Computed values

orthorhombic YFe$_{4}$Si$_{2}$ (Pnnm) by PBEsol+DMFT at 600 K with a fixed double counting -> proportion of states on the magnetic ions at the poorer edge of the DMFT band gap, defined as 0 if the gap is absent or set by a broad band 0.00 %, electronic heat capacity coefficient by DMFT 121.1 mJ/(mol K²)
trigonal Ti$_{3}$C$_{2}$H (P$\bar{3}$m1) by PBEsol+DMFT at 600 K with a fixed double counting -> proportion of states on the magnetic ions at the poorer edge of the DMFT band gap, defined as 0 if the gap is absent or set by a broad band 0.00 %, electronic heat capacity coefficient by DMFT 14.16 mJ/(mol K²)